Calculated properties

r2SCAN+rVV10 predicts that LiMgPdSn (F-43m) has a net moment of 0.00 μB per formula unit.

r2SCAN meta-GGA predicts that MnVF6 (R-3) (remark: other calculations of this phase find no net moment) has a net moment of 6.0 μB per formula unit.

r2SCANh gives RbHIBr (R3m, No. 160) a net moment of 0.00 μB per formula unit.

r2SCAN meta-GGA gives Zr3O2 (R-3c, No. 167) a net moment of 0.00 μB per formula unit.

TPSS gives cubic perovskite SrRuO3 (remark: doubtful) a net moment of 1.85 μB per formula unit.

r2SCAN meta-GGA predicts that Al2Si2O7 (C2/c, No. 15) has a net moment of 0.00 μB per formula unit.

HSE06 hybrid DFT predicts that MnCo2PtNi4 (P4/mmm) (remark: another spin order may be lower) has a net moment of 11.94 μB per formula unit.

r2SCAN+rVV10 predicts that La4Se2I3 (P-3m1, No. 164) has a net moment of 0.00 μB per formula unit.

r2SCAN+rVV10 predicts that SrSe2 (I4/mcm, No. 140) has a net moment of 0.00 μB per formula unit.

HSEsol predicts that Ag16In15AlSe16S16 (C2, No. 5) has a net moment of 0.00 μB per formula unit.

DFT (PBEsol) gives Ba4La2Cu5TaO14 (P4/mbm, No. 127) (remark: the magnetic order is undecided) a net moment of 0.13 μB per formula unit.

r2SCANh predicts that LiBeAs (F-43m) has a net moment of 0.00 μB per formula unit.

B3LYP gives spinel CdCr2Se4 (Fd-3m) a net moment of 6.00 μB per formula unit.

r2SCAN meta-GGA gives NaVMoO6 (Cm, No. 8) a net moment of 0.00 μB per formula unit.

HSE06+D3 gives Rb2LiGaAs2 (Ibam, No. 72) a net moment of 0.00 μB per formula unit.

r2SCAN meta-GGA predicts that BaIr4Sb12 (Im-3) has a net moment of 0.00 μB per formula unit.

HSE06 hybrid DFT gives Li2PbGeS4 (I-42m, No. 121) a net moment of 0.00 μB per formula unit.

r2SCAN meta-GGA gives Ti2CuSn (I4/mcm, No. 140) (remark: the magnetic order is undecided) a net moment of 0.00 μB per formula unit.

DFT (PBEsol) predicts that GeCu2O4 (C2/c, No. 15) (remark: doubtful: it relaxed to a cell whose proportions differ from the given one's by over 8%) has a net moment of 0.00 μB per formula unit.

r2SCAN+rVV10 predicts that MnRe2O8 (P-3m1, No. 164) (remark: not the ground state) has a net moment of 5.00 μB per formula unit.

DFT (PBEsol) gives Ag2Ni5 (I4/mmm, No. 139) (remark: another spin order may be lower) a net moment of 2.63 μB per formula unit.

r2SCANh predicts that ZrZn16Ge15As8P24 (P1, No. 1) has a net moment of 0.00 μB per formula unit.

r2SCAN+U predicts that TlW(PO4)2 (P-1, No. 2) has a net moment of 1.00 μB per formula unit.

r2SCAN meta-GGA gives SrLa2W2ReN9 (P-1, No. 2) a net moment of 0.00 μB per formula unit.

r2SCAN+rVV10 gives AgMg2AlSe4 (I-42m, No. 121) a net moment of 0.00 μB per formula unit.

r2SCAN meta-GGA gives Mn7GeN2 (P4/mmm, No. 123) a net moment of 2.61 μB per formula unit.

DFT (PBE) gives Ca4PtSb2 (P4/mmm, No. 123) a net moment of 0.00 μB per formula unit.

r2SCAN meta-GGA gives Ag13Ga5 (Pm, No. 6) a net moment of 0.00 μB per formula unit.

r2SCAN meta-GGA predicts that KNa9(CN2)4(N3)2 (P4/mmm, No. 123) has a net moment of 0.00 μB per formula unit.

r2SCAN meta-GGA gives TlNbF6 (R-3m, No. 166) a net moment of 0.00 μB per formula unit.

r2SCAN+rVV10 predicts that Ga2BiAs (P-4m2) has a net moment of 0.00 μB per formula unit.

r2SCAN+rVV10 predicts that Ra3Y4O9 (R-3) has a net moment of 0.00 μB per formula unit.